First-principles data

r²SCAN gives HfNb3C2As2 [P3m1, trigonal] a mean Hf Bader volume of 12.3 Å³, a mean Nb Bader volume of 12.6 Å³, a mean C Bader volume of 12.6 Å³ and a mean As Bader volume of 21.0 Å³.

r²SCAN gives Cd2GeSiP4 [I-4, tetragonal] a frequency of the strongest IR mode of 463 cm-1, an intensity of the strongest IR band of 997 km/mol, a total infrared absorption intensity of 2781 km/mol and a wavenumber of the highest-lying longitudinal polar phonon of 480 cm-1.

GGA-PBEsol gives Y2ZnAl [Immm] a computed energy band gap of 0.00 eV.

r²SCAN+U+rVV10 predicts that TlMn3Br8 [R-3m, rhombohedral] has a (ρλ)_max (worst transport axis) of 192 ×10⁻¹⁶ Ω m² and a spin polarization of the current of 11 %.

r²SCAN+rVV10 predicts that Fr2Li2HfTe4 [C222, orthorhombic] has an energy separation between the two highest valence bands of 0.61 eV.

r²SCAN+rVV10 predicts that the (010) surface plane of FeBi2HfO6 [P2_1/c, monoclinic] (12.0 Å thick layer) has a largest local spin magnetic moment μ_spin of 3.469 μB.

r²SCAN gives Ba4LaIr3O12 [C2/m, monoclinic] a mean Bader effective charge QB of Ba of 1.62 e, a mean Bader effective charge QB of La of 2.08 e, a mean Bader effective charge QB of Ir of 1.75 e and a mean Bader effective charge QB of O of -1.15 e.

r²SCAN gives Rh8InSb2 [Immm, orthorhombic] a DOS at the Fermi level (SOC included) of 0.72 per eV per atom.

r²SCAN gives YMnBi2 [P63/mmc] a theoretical density of 8.38 g cm⁻³, a formation energy ΔEcp relative to the most competing phases of 69 meV/atom, a cohesive energy Ec of 3.50 eV/atom and a density of states at the Fermi level of 0.15 per eV per atom.

r²SCAN with HSE06's shift gives amorphous zinc tin magnesium oxide (Sn/(Zn+Sn+Mg) = 0.35, Mg/(Zn+Sn+Mg) = 0.19) (remark: a learned potential made the glass) a RI at 633 nm of 2.001.

r²SCAN predicts that Co2Pd9Au [P4/mmm] has a net magnetization of 0.60 μB/atom.

r²SCAN gives Li6Sr3Ta2O11 [Pmma, orthorhombic] an optical dielectric constant of 3.46, a phonon contribution to the static permittivity of 10.4, a refractive index n of 1.86, a birefringence Δn of 0.033, a below-bandgap Fresnel reflectance of 0.090 and an electronic part of the polarisability (αel) of 27.5 Å³ per formula unit.

r²SCAN+SOC predicts that AsSe2 [C2, monoclinic] has a valence-band spin splitting Δv of 4 meV, a SOC-induced conduction-band spin splitting of 16 meV and a CB spin-splitting coefficient α of 0.25 eV Å.

r²SCAN+rVV10 gives Y5ZrSb6 [C2/m, monoclinic] a dNN(Zr–Sb) of 2.98 Å and a dNN(Y–Sb) of 3.06 Å.

r²SCAN+U gives Sr3FeScO6 [R-3c, rhombohedral] (evaluated at temperature T = 600 K) a phonon thermal conductivity of 3.2 W/m·K, an isotopically pure κph of 3.2 W/m·K, a lattice thermal conductivity at a grain size of 100 nm of 2.9 W/m·K, a thermal diffusivity of the lattice of 1.1 mm²/s, a constant-volume volumetric heat capacity ρc_v of 2.88 MJ/(m³ K) and a heat-capacity-weighted anharmonic linewidth (% of frequency) of 5.8.

r²SCAN gives BaPdAgSn2 [P4/nmm] an elastic modulus c11 of 110 GPa, an elastic modulus c12 of 28.5 GPa, an elastic modulus c13 of 55.0 GPa, an elastic modulus c33 of 95.9 GPa, an elastic modulus c44 of 25.6 GPa and an elastic modulus c66 of 19.4 GPa.

r²SCAN gives Tl2CoNp3O12 [C2/m, monoclinic] a net magnetization of 0.00 μB/atom.

rSCAN predicts that MgVO3 [Cmcm, orthorhombic] has a largest local spin magnetic moment μ_spin of 1.019 μB and an optical transition energy (median) of 7.261 eV.

r²SCAN predicts that Co2Al2Ge [P-3m1, trigonal] has an optical absorption per unit volume of a small spherical particle in water between 400 and 700 nm of 16 μm²/μm³ and an optical absorption per unit volume of a small spherical particle in water between 700 and 1350 nm of 8.6 μm²/μm³.

r²SCAN+rVV10 predicts that C17H14O7 [P-1] has an electron band mass of 10.00 mₑ.

r²SCAN gives NaCl-type zinc monoselenide a lowest plasma energy Ep over electric-field directions of 2.37 eV, a ratio of the second-largest to the largest principal plasma energy of 1, a flat-surface solar absorptance of 70 %, a visible light transmittance of a film 10 nm thick of 60 %, a −ε′/ε″ (633 nm) of 0.00 and a power reflection coefficient at 633 nm of 31 %.

r²SCAN gives K3RhO4 [P-1] a hole mass along an axis tilted 24° from [111] of 3.5 mₑ, a hole mass mh at 22° off the b-axis of 8.3 mₑ and a hole mass along an axis tilted 18° from [11−1] of 27 mₑ.

r²SCAN+D3(BJ) gives WSeTe [P-3m1, trigonal] (C2/m configuration, 10% heteroatomic pairs) a theoretical density of 9.428 g cm⁻³ and an average nearest-neighbor distance of 2.601 Å.

PBE0 gives the Ti-B pair (Ti_Si–B_Si) in β-trisilicon tetranitride [P6_3/m, hexagonal] an Eb (isolated defects minus complex) for B_Si^0 + Ti_Si^0 -> (B_Si–Ti_Si)^0 of 0.20 eV, an Eb (isolated defects minus complex) for B_Si^- + Ti_Si^0 -> (B_Si–Ti_Si)^- of 0.22 eV and an Eb (isolated defects minus complex) for B_Si^- + Ti_Si^- -> (B_Si–Ti_Si)^2- of -0.27 eV.